1. BaC$_{4}$N$_{4}$PbS$_{4}$ [C2]: HSE06 unit cell volume 592.3 Å³, number of atoms in the cell 28
2. CuMgRuSc [F$\bar{4}$3m]: MACE-MPA-0 (machine-learned potential) unit cell volume 255.9 Å³, number of atoms in the cell 16, volume per atom 16.00 Å³
3. PtNi2CuTi4 [P4mm]: MACE-MPA-0 (machine-learned potential) unit cell volume (Z = 1) 114.5 Å³, volume per atom 14.31 Å³
4. AuCuGa$_{2}$SeTe$_{3}$ [Cm]: r²SCAN+SOC unit cell volume (Z = 2) 435.5 Å³